We ran r2SCAN+rVV10 on Pnnm NiSb2(101) on Cmcm BaZnOS(110) (remark: this method failed a lab check: work of separation) and found that its work of interfacial separation is 1.05 J/m^2.

We ran r2SCAN+rVV10 on Pnma Sr3GeO(100) on P21/c As2S3(010) and found that its work of interfacial separation is 1.28 J/m^2 and its shortest film–substrate distance is 2.38 Å.

When monoclinic Al2O3 (100) covered by InGaO3 (11-20) is calculated with r2SCAN+rVV10, the work of interfacial separation is 1.19 J/m^2, the shortest film–substrate distance is 1.85 Å and the interface dipole Δ is -0.98 eV.

When cubic ZrO2 (111) covered by hexagonal C (0001) is calculated with r2SCAN+rVV10 (remark: this method failed a lab check: work of separation), the work of interfacial separation is 0.39 J/m^2.